{"compound": "Rb2B2Se7", "space_group": "C2/c, no. 15", "method": "r2SCAN+rVV10", "electrons per atom (filled shells, Rb 4p)": 6.0, "band centre from the valence band top (filled shells, Rb 4p) [eV]": -10.46, "electrons per atom (filled shells, B 2p)": 2.4, "electrons per atom (filled shells, Se 4p)": 4.3, "band centre from the valence band top (filled shells, Se 4p) [eV]": -2.49}